Computed values

| compound | symmetry | functional | volume of the unit cell (hexagonal axes, Z = 3) [Å³] |
|---|---|---|---|
| rhombohedral La2BiTe | R-3m | r2SCAN+rVV10 | 420.7 |